Simulation summary

formula  symmetry  system  method  result
CrB-type NbB  Cmcm  -  WC  density of electronic states g(E) within roughly 0.2 eV on either side of the Fermi level 0.239 states/eV per atom; Fermi velocity averaged over the Fermi surface 5.916 10⁵ m/s
PPd2SiSr  I4mm, tetragonal  -  LDA  volume 17.2 Å^3/atom
MnSnGeO5  C2/c  -  r2SCAN+U shifted to the HSE06 gap  589 nm refractive index for polarization 11° off the c-axis 1.88; refractive index at 589 nm for light polarized at 35° to a 1.89; real part of the refractive index for E ∥ b at 589 nm 1.92
AlMg14Sb  P-6m2, hexagonal  -  r2SCAN  first-neighbor distance r(Mg–Al) 3.11 angstrom; Mg–Mg nearest-neighbor distance 3.11 angstrom; first-neighbor distance r(Mg–Sb) 3.15 angstrom
CoSn2(101)/AlN(11-20), lattice match 4  -  -  r2SCAN+rVV10  shortest interatomic distance across the interface 2.02 angstrom; interface dipole potential step ΔV 0.688 eV
Al5N2P3  R3m  -2.4% uniaxial strain along [11-20]  BLYP  calculated band-gap energy 0.00 eV
Fe7Ni  Pmmm, orthorhombic  (100) plane strained biaxially by -1%  PBEsol  unit-cell parameter a 2.843 angstrom; length of lattice vector b 3.914 angstrom; unit-cell edge length c 7.841 angstrom; density 8.558 g/cm^3; mean nearest-neighbour (NN) spacing 2.412 angstrom; shortest Ni nearest-neighbour distance 2.419 angstrom
Ti2NiPt2CuZn2  P-4m2  -  r2SCAN  g(EF) 0.53 per eV per atom
Fe2Ga10HfTa  I4/mmm, tetragonal  -  PBEsol+DMFT  highest long-lived on-site d-electron moment in the paramagnetic (PM) phase 0.243 μ_B; largest instantaneous d-electron local moment 1.696 μ_B; quasiparticle mass enhancement 1.195
AuInMg2Se4  I-42m, tetragonal  -  r2SCAN+rVV10  Au 5d electron count per atom (filled states) 9.8; normalized first moment of the occupied Au 5d projected density of states about the VBM -2.48 eV; In 5s electron count per atom (filled states) 1.0; normalized first moment of the occupied In 5s projected density of states about the VBM -6.40 eV; In 5p electron count per atom (filled states) 1.6; Se 4p electron count per atom (filled states) 5.0
O7P2SnZn  P-1, triclinic  -  r2SCAN  mean phonon frequency ⟨ω⟩ for Zn atoms 175 cm^-1; mean phonon frequency ⟨ω⟩ for Sn atoms 114 cm^-1; mean phonon frequency ⟨ω⟩ for P atoms 633 cm^-1; mean phonon frequency ⟨ω⟩ for O atoms 507 cm^-1
CuNb2Rh  P4/mmm, tetragonal  -  r2SCAN  interband imaginary permittivity ε″ at 0.5 eV 77; interband imaginary permittivity ε″ at 0.75 eV 63; interband imaginary permittivity ε″ at 1 eV 52; interband imaginary permittivity ε″ at 1.25 eV 40; interband imaginary permittivity ε″ at 1.5 eV 38; interband imaginary permittivity ε″ at 2 eV 22